{"compound": "fresnoite-type (NH4)2V3O8", "method": "r2SCAN + spin-orbit coupling", "μ₀M_spin [T]": 0.05}
{"compound": "CoNi14Ir", "space_group": "Amm2", "method": "r2SCAN + spin-orbit coupling", "μ₀M_spin [T]": 0.87}